Within r2SCAN+rVV10, orthorhombic RbTl4I5 [Immm] is found to have a mean electron mass of 0.56 m_e.

Within PET-OMat-S (machine-learned potential), rhombohedral V2WB6 [R-3m] is found to have a lowest optical phonon at the zone centre (negative if imaginary) of 138.3 cm⁻¹.